Computed values

Crystal, Space group, Functional, Result
Mg2AgGa3, "Pmm2, no. 25", r²SCAN, C44 18.8 GPa; C55 13.5 GPa; C66 14.4 GPa
copper(II) nitrate, "P-1, no. 2", r²SCAN+rVV10, C45 -0.3 GPa; C46 -2.4 GPa; C56 4.2 GPa
Mn2WSi, "P4/mmm, no. 123", r²SCAN, C11 488 GPa; C12 201 GPa; C13 182 GPa; C33 518 GPa; C44 166 GPa; C66 173 GPa
C9H12BIO5, "P-1, no. 2", r²SCAN+rVV10, C45 -1.2 GPa; C46 -2.7 GPa; C56 4.3 GPa
La2MnFeO6, "C2/m, no. 12", r²SCAN+U, C46 -17.4 GPa
NH4Ni(HCO2)Cl2, "C2/c, no. 15", r²SCAN+U+rVV10, C46 -2.3 GPa
Zr3NiSi3, "C2/m, no. 12", r²SCAN, C44 126 GPa; C55 93.9 GPa; C66 99.2 GPa; C15 -5.4 GPa; C25 6.8 GPa; C35 4.8 GPa
Au2InAl2, P63/mmc, r²SCAN, C11 127 GPa; C12 99.4 GPa; C13 76.0 GPa; C33 163 GPa; C44 47.1 GPa
NdMnSbO, "P4/nmm, no. 129", r²SCAN, C11 137 GPa; C12 41.9 GPa; C13 44.3 GPa; C33 87.4 GPa; C44 32.2 GPa; C66 46.5 GPa
LiScO2, I41/amd, r²SCAN, C11 311 GPa; C12 124 GPa; C13 84.7 GPa; C33 123 GPa; C44 99.3 GPa; C66 120 GPa
NiV2O4(SeO3)2, "P-1, no. 2", r²SCAN+U, C24 -6.1 GPa; C25 -2.5 GPa; C26 19.7 GPa; C34 -4.6 GPa; C35 -6.3 GPa; C36 -1.7 GPa
samarium niobate, "C2/c, no. 15", r²SCAN, C44 59.2 GPa; C55 70.2 GPa; C66 48.4 GPa; C15 36.1 GPa; C25 2.6 GPa; C35 -24.3 GPa
NaAg3S2, "Fd-3m, no. 227", r²SCAN, C11 49.9 GPa; C12 27.2 GPa; C44 13.2 GPa
Ca2Pt6P, "C2/m, no. 12", r²SCAN, C11 253 GPa; C12 102 GPa; C13 135 GPa; C22 268 GPa; C23 124 GPa; C33 202 GPa
BiCu2O2(PO4), Pnma, r²SCAN, C44 48.6 GPa; C55 44.4 GPa; C66 29.6 GPa
Ti4WCo3, "P4/mmm, no. 123", r²SCAN, C11 261 GPa; C12 135 GPa; C13 114 GPa; C33 266 GPa; C44 83.2 GPa; C66 80.5 GPa